Calculated properties

When delafossite AgInO2 is calculated with r2SCAN+D4 (remark: doubtful), the hole effective mass mh* harmonically averaged over directions is 1.289 m0.

We ran DFT-r2SCAN on Cu4Hg2Si2Te7S (P1, no. 1) and found that its hole effective mass mh* harmonically averaged over directions is 0.228 m0 and its mixing energy relative to Cu2HgSiS4 and Cu2HgSiTe4 in the Pmn21 structure is 14.01 meV/atom.

We ran DFT-r2SCAN on ScCuSSe (C2/m, no. 12) and found that its hole effective mass mh* harmonically averaged over directions is 0.370 m0.

We ran PBEsol+D3 on CsZnAs (P-6m2, no. 187) (remark: doubtful: the gap is so narrow that the bands may be inverted) and found that its hole effective mass mh* harmonically averaged over directions is 0.153 m0.

When CdAg2TiS4 (I-4, no. 82) is calculated with r2SCAN+D3(BJ)-ATM, the hole effective mass mh* harmonically averaged over directions is 0.956 m0.

We ran r2SCAN+rVV10 on ordered SnTe0.125Se0.875 (Cm, no. 8) (using the Sn8TeS7 cell parameters) and found that its hole effective mass mh* harmonically averaged over directions is 0.212 m0.

When C2H6Se6 (P21/c, no. 14) (under uniaxial strain of -1.5% in the [010] direction) is calculated with r2SCAN+D3(BJ), the hole effective mass mh* harmonically averaged over directions is 1.789 m0, the ΔE vs. the undeformed cell is 0.092 meV/atom and the stress along the uniaxial loading direction (positive for tension) is -0.166 GPa.

We ran r2SCAN+D4 on LiO2Cl (Cmcm) (remark: doubtful) and found that its hole effective mass mh* harmonically averaged over directions is 4.330 m0.

We ran DFT-r2SCAN on YLuH2O2S2 (Pm, no. 6) and found that its hole effective mass mh* harmonically averaged over directions is 1.004 m0, its G_VRH is 36.02 GPa, its VRH Young's modulus is 93.59 GPa, its mixing energy relative to YHOS and LuHOS in the P21/m structure is 1.444 meV/atom, its Hill-averaged Poisson ratio is 0.299 and its longitudinal acoustic velocity (polycrystalline average) is 5.019 km s⁻¹.

We ran rev-vdW-DF2 on dry ice (CO2) (under uniaxial strain of -1.5% in the [110] direction) (remark: doubtful) and found that its hole effective mass mh* harmonically averaged over directions is 4.391 m0.

We ran SOGGA on Ga2Se2Te (I41md) (+1.5% biaxial strain in the (001) plane) and found that its hole effective mass mh* harmonically averaged over directions is 0.381 m0, its ΔE vs. the undeformed cell is 2.033 meV/atom and its average in-plane normal stress (+ tensile, − compressive) is 0.869 GPa.

When Ruddlesden-Popper Ba2SnO4 (I4/mmm) (+2% uniaxial strain along [110], other dimensions held) is calculated with DFT-PBEsol (remark: doubtful: two programs disagree under PBEsol), the hole effective mass mh* harmonically averaged over directions is 1.833 m0.

We ran DFT-r2SCAN on BaSrCa4P2Sb2 (I4mm) (remark: doubtful: two programs disagree under PBEsol) and found that its hole effective mass mh* harmonically averaged over directions is 2.397 m0.

When CsGeO6I (P312, no. 149) is calculated with DFT-r2SCAN (remark: doubtful: two programs disagree under PBEsol), the hole effective mass mh* harmonically averaged over directions is 2.779 m0.

We ran DFT-PBEsol on Be2CdZn3Te6 (P3m1, no. 156) and found that its hole effective mass mh* harmonically averaged over directions is 0.327 m0, its G_VRH is 24.68 GPa, its VRH Young's modulus is 63.73 GPa, its elastic stiffness c11 is 85.21 GPa and its elastic stiffness c12 is 32.53 GPa.

We ran PBEsol+D3 on CsRbIn2Br6 (Cm, no. 8) (remark: doubtful) and found that its hole effective mass mh* harmonically averaged over directions is 1.562 m0.

We ran DFT-PBEsol on Mg2GeO4 (Cmc21, no. 36) and found that its hole effective mass mh* harmonically averaged over directions is 1.718 m0.

When Mg2ZnBN3 (P63/mmc, no. 194) is calculated with DFT-PBEsol, the hole effective mass mh* harmonically averaged over directions is 0.436 m0, the G_VRH is 39.53 GPa, the VRH Young's modulus is 106.6 GPa, the elastic stiffness c11 is 185.8 GPa and the elastic stiffness c12 is 96.62 GPa.

We ran MS2 on KInSe2 (I-42d, no. 122) and found that its hole effective mass mh* harmonically averaged over directions is 0.708 m0.

When AgMgAsS4 (I-4) is calculated with DFT-r2SCAN, the hole effective mass mh* harmonically averaged over directions is 1.343 m0.

When Cd5ZnSe4Te2 (Cm, no. 8) is calculated with rev-vdW-DF2 (remark: doubtful: the gap is so narrow that the bands may be inverted), the hole effective mass mh* harmonically averaged over directions is 0.124 m0.

When Au2Al2SeS3 (P1, no. 1) is calculated with mBEEF, the hole effective mass mh* harmonically averaged over directions is 0.399 m0.

We ran DFT-r2SCAN on SrAs2SeS3 (P1) (remark: doubtful) and found that its hole effective mass mh* harmonically averaged over directions is 1.308 m0.

We ran optB88-vdW on Ba6ZrSe8 (Fm-3m) and found that its hole effective mass mh* harmonically averaged over directions is 0.582 m0.

We ran DFT-r2SCAN on BaSe2S (Cc) (remark: doubtful: it relaxed to a cell whose proportions differ from the given one's by over 8%) and found that its hole effective mass mh* harmonically averaged over directions is 0.805 m0, its G_VRH is 9.27 GPa, its VRH Young's modulus is 24.30 GPa, its Hill-averaged Poisson ratio is 0.311 and its longitudinal acoustic velocity (polycrystalline average) is 2.903 km s⁻¹.

When LiCuZnHfS4 (P222, no. 16) (under uniaxial strain of -2% in the [010] direction) is calculated with TPSS, the hole effective mass mh* harmonically averaged over directions is 1.520 m0.

We ran WC on scheelite-type CaMoO4 ([110]–[001] shear strain: +6.75%) (remark: doubtful) and found that its hole effective mass mh* harmonically averaged over directions is 2.093 m0.

We ran rVV10 on C12H16CdN2O8 (C2/m, no. 12) (remark: doubtful) and found that its hole effective mass mh* harmonically averaged over directions is 7.251 m0.

We ran DFT-PBEsol on LiGaSnSe4 (I-4, no. 82) and found that its hole effective mass mh* harmonically averaged over directions is 0.390 m0.

We ran DFT-r2SCAN on Sn2HfGe3Se12 (P1, no. 1) (remark: doubtful) and found that its hole effective mass mh* harmonically averaged over directions is 2.565 m0.

When Sc2O3 (Pbca) (+2.4% biaxial strain in the (100) plane) is calculated with DFT-r2SCAN (remark: doubtful), the hole effective mass mh* harmonically averaged over directions is 1.448 m0.

When Pb2Zn2Se3Te (Cm, no. 8) is calculated with DFT-r2SCAN, the hole effective mass mh* harmonically averaged over directions is 0.916 m0.